Calculated properties

| Formula | Space group | Functional | Result |
|---|---|---|---|
| AlRbS2 | Ama2, No. 40 | HSE | unit-cell volume 520.0 Å³; number of formula units Z 4 |
| Fe2Rb2P2O9 | P-1, No. 2 | PBE+U | volume of the conventional unit cell (Z = 1) 276.8 Å³ |
| AgLi | Cmcm, No. 63 | PET-MAD-S 1.6 (machine-learned potential) | unit cell volume 134.3 Å³; number of formula units Z 4 |
| InAlPAs | Pm | MACE-MPA-0 (machine-learned potential) | cell volume V 198.6 Å³; number of atoms in the cell 8; volume per atom 24.83 Å³ |
| NiMnO3 | P-1 | r²SCAN | cell volume (20 atoms) 191.0 Å³ |
| PdAg2Br6 | P-31m | GGA-PBEsol | cell volume V 221.8 Å³; number of formula units Z 1 |
| BiInNb6 | Pm-3, No. 200 | MACE-MPA-0 (machine-learned potential) | unit-cell volume 154.1 Å³; number of formula units Z 1 |
| K6SrF8 | R-3, No. 148 | r²SCAN | cell volume (hexagonal axes) 839.0 Å³; number of atoms in the cell 45 |